Calculated properties

compound; space group; theory; DOS near EF (about ±0.4 eV) [states/eV per atom]; DOS spin polarization near EF [%]; maximum site-projected spin moment [μ_B]
PtFeCa2Sr2O8; Amm2; r2SCAN; 0.255; 5.16; 3.348